When KNbO3 in Pm-3m is calculated with DFT (PBE), the conventional cell volume (Z = 1) is 65.22 Å³ and the volume per atom is 13.04 Å³.

We ran DFT (PBEsol) on Ga₂AlPSb₂ in Imm2 and found that its conventional cell volume (Z = 2) is 306.5 Å³.

We ran DFT (PBEsol) on AgNi2Sn in Pmm2 and found that its unit cell volume is 114.2 Å³, its number of atoms in the cell is 8 and its volume per atom is 14.28 Å³.

We ran r2SCAN meta-GGA on Sn₃SeTe₂ in P3̄m1 and found that its volume of the unit cell (Z = 1) is 183.4 Å³ and its volume per atom is 30.56 Å³.